HSE06+D3(BJ) run on Ge3H10Cl2N2O4 in No. 2 finished: cell volume V = 523.4 Å³, number of formula units Z = 2, volume per atom = 12.46 Å³